amorphous Te-S-Ga (12 at.% S and 8 at.% Ga, balance Te) was studied in r2SCAN+rVV10 (remark: a learned potential made the glass; the alloy has partly unmixed), where its density equals 5.41 g/cm³.